Calculated properties

Fm-3m Mg2Si(111)/Fd-3m Si(111)
functional: r²SCAN+rVV10
closest atomic contact across the interface: 2.52 Å

Ti3Ir2ZnGa2Al in Amm2
functional: DFT-PBEsol
elastic Debye temperature θD: 400.4 K

KSrPuCl6 in P-31c
functional: r²SCAN+rVV10
modulus of the Pu atomic spin moment with SO coupling: 4.55 μB
total ms (with SOC): 4.86 μB per formula unit

Pbcn W2C(101)/R-3m NaTmS2(0001)
functional: r²SCAN+rVV10 with HSE06 band edges
remark: this method failed a lab check: a barrier's change between two metals on one substrate; 4f levels left out
n-type SBH: 0.71 eV
p-type SBH: 2.46 eV

PrNiGe3 in Cmmm
functional: DFT-r2SCAN
average QTAIM charge of Pr: 1.49 e
average QTAIM charge of Ni: -0.45 e
average QTAIM charge of Ge: -0.35 e

Mg2Cu in Fm-3m, using the Mg2Ni cell parameters
functional: DFT (LDA)
lowest optical-branch frequency at the BZ center (negative for an imaginary mode): 226.7 1/cm

K3TaF8 in P63mc
functional: DFT-r2SCAN
linear pressure coefficient of Eg: -66.8 meV/GPa
theoretical band gap volume deformation potential: 2.18 eV
theoretical slope of the minimum direct gap vs. ln(V/V0): 2.20 eV
bulk modulus −V(∂P/∂V): 32.7 GPa

Ba2CaZn3O3S3 in R3
functional: DFT-HSE06
maximum zone-centre vibrational frequency of the computational cell: 537.6 1/cm
BaZnOS–CaZnOS mixing energy (P3m1 endmembers as reference): -2.089 meV/atom

Rb3HSe2O8 in C2/c
functional: DFT-r2SCAN
stiffness coefficient c46: 4.7 GPa

YCo2NiGa4 in R-3m, -1.5% uniaxial strain along [0001], other dimensions held
functional: DFT-HSE06
D(E) averaged from about 0.2 eV below to about 0.2 eV above EF: 0.368 states/eV per atom
E_strain: 1.861 meV/atom
uniaxial normal stress (compression negative): -2.643 GPa

SrMg2BiSb in P3m1
functional: r²SCAN+rVV10
E above hull: 2 meV/atom
crystal binding energy relative to isolated atoms: 3.02 eV atom⁻¹
ρ: 5.03 g/cm3
DFT+SOC formation energy: -0.827 eV atom⁻¹

Cr2ZrO8 in P-3m1
functional: r²SCAN+rVV10
remark: has imaginary modes; without LO-TO splitting
maximum zone-center phonon frequency (no LO-TO splitting): 1057 1/cm

TaNbF8 in Cmmm
functional: HSE06+D3(BJ)
E_form: -2.99 eV atom⁻¹

C20H24Cl4N2O4Pd in P-1
functional: r²SCAN+rVV10
electron mass 2° off the ab-plane normal: 7.0 m0
electron effective mass at 14° from the a axis: 38 m0

Na2BaSnO4 in I-42m
functional: DFT-r2SCAN
one-third of the trace of the high-frequency dielectric tensor: 3.269
long-wavelength refractive index n∞ averaged over polarisation directions: 1.808
signed birefringence (nε − nω): 0.015

ZnInAlTe2Se2 in C2
functional: r²SCAN+rVV10
a-axis hole effective mass: 0.16 m0
b-axis hole mass mh,b: 1.5 m0
hole effective mass perpendicular to the ab plane: 9.8 m0

LiRhSn4 in I4/mcm
functional: DFT-r2SCAN
G: 48.4 GPa
modulus of elasticity: 118 GPa
Poisson's ratio: 0.22
ρ: 7.73 g/cm3
bulk modulus −V(∂P/∂V): 71.1 GPa
elastic anisotropy index Aᵁ: 0.19

Sr2ReO4 in I4/m
functional: DFT-HSE06
theoretical band gap: 1.99 eV

KEu2Cl6 in P-31m
functional: r²SCAN+rVV10
saturation magnetization: 0.53 T
spin polarization at EF: 100 %

YThB5 in Pc, (100) surface
functional: DFT-r2SCAN
surface energy per unit area: 1.90 J/m^2

Sr2Co2O5 in Cm
functional: r²SCAN+U
stiffness coefficient c11: 104 GPa
stiffness coefficient c12: 56.5 GPa
stiffness coefficient c13: 49.5 GPa
stiffness coefficient c22: 154 GPa
stiffness coefficient c23: 63.1 GPa
stiffness coefficient c33: 124 GPa

MgNb2O4 in Pbcm, (011) surface, terminated by half a layer of Nb over 2 O, MgNb, 2 O and Nb, from the bulk band edges
functional: DFT-r2SCAN
surface ionization potential: 3.81 eV

C9H17NO6 in P21
functional: r²SCAN+rVV10 and r²SCAN
hole Fröhlich coupling constant: 8.68
effective longitudinal optical phonon frequency: 55 meV

Mg3CuAg2 in P4/mmm
functional: DFT-r2SCAN
reflectance dip wavelength: 670 nm
reflectance at the local minimum of the reflection spectrum: 67 %

BaAg3F6 in Cmmm
functional: DFT-r2SCAN
magnetic moment per atom: 0.00 μ_B/atom

SrPtAl2Si in I4mm, (100) surface, 12.6 Å film
functional: DFT-r2SCAN
electron work function: 3.87 eV

CaMoSiO5 in C2/c
functional: r²SCAN+U
K0: 127 GPa

CaMgS2 in R-3m, electrons
functional: HSE06 with spin–orbit coupling
Seebeck coefficient (1e+18 cm⁻³ doping, 900 K): -644 μV/K
Seebeck coefficient (1e+19 cm⁻³ doping, 900 K): -446 μV/K
Seebeck coefficient (1e+20 cm⁻³ doping, 900 K): -253 μV/K
Seebeck coefficient (1e+21 cm⁻³ doping, 900 K): -94 μV/K

Dy3BeCrS7 in P63
functional: DFT-r2SCAN
net magnetisation without the 4f contribution: 0.00 μB per formula unit

film of Pb on InAs(001)
functional: DFT-r2SCAN
interface energy E_int: 0.46 J/m^2

ordered Cd0.75Zn0.25S0.75Se0.25 in P3m1
functional: DFT-PBEsol
V/N: 24.1 A^3/atom

Ti2VSe4 in Cm
functional: DFT-r2SCAN
magnetic moment per atom: 0.00 μ_B/atom